First-principles data

| Formula | System | Method | Remark | Result |
|---|---|---|---|---|
| a-SrTiO₃ | S-on-O substitution | HSE06 | this method missed its lab check; a learned potential made the glass | standard deviation over sites of the vertical level above valence band (charge +1 to 0) 0.39 eV; standard deviation over sites of the vertical level above valence band (charge 0 to +1) 0.23 eV; standard deviation over sites of the vertical level above valence band (charge -1 to 0) 0.18 eV |
| amorphous SiO2 | F on O's site | HSE06 | this method missed its lab check; a learned potential made the glass; HSE06 spreads holes too much in silica | standard deviation over sites of the vertical level above valence band (charge 0 to +1) 0.19 eV; standard deviation over sites of the vertical level above valence band (charge 0 to -1) 0.16 eV; standard deviation over sites of the vertical level above valence band (charge -1 to 0) 0.97 eV |